Calculated properties

We ran r²SCAN on V2CrNi in P4/mmm and found that its convex hull distance ΔE_hull is 81 meV atom⁻¹, its E_coh is 4.43 eV atom⁻¹, its density of states at the Fermi level is 0.57 per eV per atom, its γ_bare is 5.40 mJ/(mol K²) and its ρ is 7.14 g cm⁻³.
We ran r²SCAN on Sc₂PtAu₆ in C2/m, no. 12 and found that its convex hull distance ΔE_hull is 76 meV atom⁻¹, its E_coh is 4.43 eV atom⁻¹, its density of states at the Fermi level is 0.36 per eV per atom, its γ_bare is 7.65 mJ/(mol K²), its ρ is 15.33 g cm⁻³ and its heat of formation with spin-orbit effects included is -0.627 eV atom⁻¹.
We ran r²SCAN on Ca2AgAl in P4/mmm and found that its convex hull distance ΔE_hull is 76 meV atom⁻¹, its E_coh is 2.88 eV atom⁻¹, its density of states at the Fermi level is 0.61 per eV per atom, its γ_bare is 5.80 mJ/(mol K²) and its ρ is 3.51 g cm⁻³.
When La₂CoNi₂ in Immm, no. 71 is calculated with r²SCAN, the convex hull distance ΔE_hull is 60 meV atom⁻¹, the E_coh is 4.53 eV atom⁻¹, the density of states at the Fermi level is 0.66 per eV per atom, the γ_bare is 7.80 mJ/(mol K²) and the ρ is 7.64 g cm⁻³.